Calculations on Ba2ZrGeO6 (Fm-3m) with DFT-r2SCAN (remark: without LO-TO splitting) yield a top zone-centre optical mode of 753 cm⁻¹.
Calculations on Sm2Bi2Ti3O12 (I4/mmm, No. 139) with DFT-r2SCAN (remark: has imaginary modes; without LO-TO splitting) yield a top zone-centre optical mode of 839 cm⁻¹.
With DFT-r2SCAN, we obtain for SrCuSeF (P4/nmm, No. 129) (uniaxial [110] strain of -1%) (remark: without LO-TO splitting) a top zone-centre optical mode of 312 cm⁻¹.
Calculations on Y2NiAuC (P4/mmm) with DFT-PBEsol (remark: without LO-TO splitting) yield a top zone-centre optical mode of 795 cm⁻¹.
Calculations on rock-salt LuBi (Fm-3m, No. 225) (uniaxial [001] strain of -1.5%) with DFT-r2SCAN (remark: without LO-TO splitting) yield a top zone-centre optical mode of 129 cm⁻¹.
With CHGNet 0.3.0 (machine-learned potential), we obtain for K2CoF2Br2 (C2/m, No. 12) (biaxial ε_∥ = +1%, (001) plane) (remark: without LO-TO splitting) a top zone-centre optical mode of 357 cm⁻¹.
With PET-OMAD-S+D3(BJ) (machine-learned potential), we obtain for Bi4SSe3Te2 (R3m) (remark: without LO-TO splitting) a top zone-centre optical mode of 225 cm⁻¹.
Calculations on Nb5Zn (P-62m, No. 189) with DFT-PBEsol (remark: without LO-TO splitting) yield a top zone-centre optical mode of 233 cm⁻¹.